Simulation summary

With r²SCAN, we obtain for Hf$_3$AsN$_3$ (P$\bar{3}$1m) a unit-cell volume of 222.5 Å³, a number of formula units Z of 2 and a volume per atom of 15.89 Å³.